First-principles data

* KTiCO7P (P21): DFT (r2SCAN) electron effective mass along [010] 10 m₀, effective electron mass at 9° to the a direction 21 m₀, electron effective mass at 9° from c* 41 m₀
* LiVN$_{2}$ (#33): DFT (r2SCAN) m$_{e}$* along c 0.74 m₀, effective mass of electrons along the crystallographic a axis 2.3 m₀, electron effective mass along [010] 2.8 m₀
* CsRbRe$_{2}$O$_{8}$ (#166): DFT (r2SCAN) m$_{e}$* in the ab plane 6.6 m₀, m$_{e}$* along c 4.1 m₀
* HfTiS4 (P2/m): r²SCAN+rVV10 electron effective mass along [010] 0.43 m₀, effective electron mass at 3° to the a direction 0.92 m₀, electron effective mass at 3° from c* 2.3 m₀
* Ba$_{6}$BiSb$_{2}$As (#14): r²SCAN+rVV10 electron effective mass m$_{e}$* at 6° to [10−1] 0.25 m₀, conduction-band effective mass normal to that direction 0.29 m₀
* Sr$_{2}$AcPaO$_{6}$ (#14): DFT (r2SCAN) effective electron mass at 16° to the a direction 16 m₀, electron effective mass at 16° from c* 43 m₀
* Pa3UN7 (Cmcm): DFT (r2SCAN) m$_{e}$* along c 7.2 m₀, effective mass of electrons along the crystallographic a axis 19 m₀, electron effective mass along [010] 20 m₀
* RbCrCl$_{3}$ (#2): r²SCAN+U+rVV10 conduction-band effective mass at 18° to the b direction 5.9 m₀, electron effective mass m$_{e}$* at 24° to [11−1] 10 m₀